Calculated properties

Q: What does DFT (r2SCAN) give for Fe2BaSe4 [I4/m, tetragonal] (remark: has imaginary modes; without LO-TO splitting)?
A: The highest zone-center phonon is 310 cm⁻¹.

Q: What does DFT-PBEsol give for InTi2 [P6_3/mmc, hexagonal] (remark: without LO-TO splitting)?
A: The highest zone-center phonon is 275 cm⁻¹.

Task: estimate the DFT-PBEsol result for Sr3PBr3 [Pm-3m] (remark: without LO-TO splitting).
Answer: highest zone-center phonon 192 cm⁻¹

Task: estimate the DFT (r2SCAN) result for CrGeN2 [P6_3/mmc, hexagonal] (remark: without LO-TO splitting).
Answer: highest zone-center phonon 757 cm⁻¹

Q: What does PET-OMAD-S (machine-learned potential) give for KGeSb [P6_3mc, hexagonal] (remark: without LO-TO splitting)?
A: The highest zone-center phonon is 212 cm⁻¹.

Q: What does DFT (r2SCAN) give for InTeS [Cmcm, orthorhombic] (under 4.5 GPa) (remark: without LO-TO splitting)?
A: The highest zone-center phonon is 264 cm⁻¹.

Task: estimate the MACE-MPA-0 (machine-learned potential) result for GeSi10C [P3m1, trigonal] ((0001)-plane biaxial strain: -1%) (remark: without LO-TO splitting).
Answer: highest zone-center phonon 642 cm⁻¹

Task: estimate the DFT (r2SCAN) result for AgTl4Br3I2 [C2/m, monoclinic] (remark: without LO-TO splitting).
Answer: highest zone-center phonon 127 cm⁻¹

Task: estimate the r2SCAN+U result for U2NiO6 [P321, trigonal] (remark: without LO-TO splitting).
Answer: highest zone-center phonon 740 cm⁻¹

Task: estimate the DFT (r2SCAN) result for GaTlF6 [R-3, rhombohedral] (remark: without LO-TO splitting).
Answer: highest zone-center phonon 595 cm⁻¹

Task: estimate the PET-OMat-S (machine-learned potential) result for NiV4Nb [F-43m, cubic] (remark: without LO-TO splitting).
Answer: highest zone-center phonon 381 cm⁻¹

Task: estimate the r2SCAN+rVV10 result for MnPtS4 [C2/m] (remark: without LO-TO splitting).
Answer: highest zone-center phonon 360 cm⁻¹